Calculated properties

- rock-salt SnTe (Fm-3m, cubic): r2SCAN+rVV10 Sn 5s partial density of states at the Fermi level per eV per Sn atom 0.00, Sn 5p partial density of states at the Fermi level per eV per Sn atom 0.003, Te 5s partial density of states at the Fermi level per eV per Te atom 0.001, Te 5p partial density of states at the Fermi level per eV per Te atom 0.00
- Cs2EuBr2Cl2 (I4/mmm, tetragonal): r2SCAN+rVV10 effective mass of conduction electrons within the a–b plane 0.41 m_e, electron effective mass along the c axis 1.2 m_e
- FrNiAlF6 (Imma): r2SCAN+U E_f -3.2 eV per atom
- Cu2In2Te3S (C2, monoclinic): r2SCAN+rVV10 K_0 57 GPa